First-principles data

Compound & Symmetry & Method & Remark & Result \\
\hline
Y$_{2}$SnS & R3m & r2SCAN & - & unit-cell volume (hexagonal axes, Z = 3) 298.6 Å³; volume per atom 24.88 Å³ \\
hexagonal Ti$_{5}$Si$_{3}$ & - & rVV10 & - & cell volume V (Z = 2) 248.6 Å³ \\
AuSn5Te4 & I4/mmm & r2SCAN+rVV10 & - & volume of the unit cell 588.2 Å³; number of formula units Z 2 \\
KLiPbS$_{2}$ & C2/m & r2SCAN+rVV10 & - & unit cell volume (20 atoms) 520.2 Å³ \\
Pr$_{2}$O$_{2}$Se & P$\bar{3}$m1 & r2SCAN & - & cell volume (5 atoms) 100.8 Å³ \\
CdMnC$_{2}$O$_{6}$ & R$\bar{3}$ & PBE+U & - & unit-cell volume (hexagonal axes, Z = 3) 341.1 Å³; volume per atom 11.37 Å³ \\
MnCo3Se4 & P-43m & r2SCAN & doubtful & unit cell volume 177.4 Å³; number of atoms in the cell 8 \\
Ba2SrGa3 & P-1 & r2SCAN+SOC & - & unit-cell volume (Z = 2) 452.2 Å³ \\
MgY2Zn & Fm-3m & MS0 & - & unit-cell volume (16 atoms) 398.5 Å³; volume per atom 24.91 Å³ \\
Hf$_{2}$Ti$_{2}$VN$_{5}$ & I4/mmm & PBEsol & - & volume of the conventional unit cell (Z = 2) 201.9 Å³; volume per atom 10.10 Å³ \\
SeO$_{2}$ & P4$_{2}$/mbc & SevenNet-0+D3(BJ) (machine-learned potential) & - & unit cell volume 352.6 Å³; number of atoms in the cell 24; volume per atom 14.69 Å³ \\
beta-Cu$_{2}$HgI$_{4}$ & - & r2SCAN+D3(BJ) & - & unit cell volume 451.6 Å³; number of atoms in the cell 14 \\
Tl$_{3}$BrI$_{2}$ & P4/mmm & PBEsol & - & conventional cell volume (Z = 1) 201.5 Å³ \\
InGaMoO$_{6}$ & P4$_{2}$nm & r2SCAN & - & volume of the conventional unit cell 202.9 Å³; number of atoms in the cell 18 \\
AgAu5Zn8 & I-4 & r2SCAN & - & volume of the unit cell 457.8 Å³; number of formula units Z 2; volume per atom 16.35 Å³ \\
β-InSe & - & PBE+D4 & - & cell volume V (Z = 4) 237.5 Å³ \\